When RbCO₃ (space group R3̄c, No. 167) is calculated with hybrid DFT (HSE06), the lowest zone-center optical phonon frequency (negative if imaginary) is 43.82 cm⁻¹.

When AuYOS (space group Cmme, No. 67) is calculated with MACE-MPA-0+D3(BJ) (machine-learned potential), the lowest zone-center optical phonon frequency (negative if imaginary) is 46.84 cm⁻¹.